formula & space group & method & result \\
\hline
Ti2O3F2 & Cmmm & DFT (r2SCAN) & unit cell volume (14 atoms) 178.1 Å³ \\
IrCoGe4 & P4/mmm & PET-OMat-S (machine-learned potential) & unit cell volume (Z = 1) 98.95 Å³ \\